DFT results

Crystal & Space group & Method & Intensity reflection coefficient at 450 nm [%] & Intensity reflection coefficient at 550 nm [%] & Intensity reflection coefficient at 633 nm [%] & Intensity reflection coefficient at 650 nm [%] \\
\hline
MgAu$_5$In$_2$ & I4/mmm, No. 139 & r²SCAN & 76 & 81 & 79 & 79 \\
La6AuS5 & C2/m & r2SCAN+rVV10 & 15 & 35 & 57 & 60 \\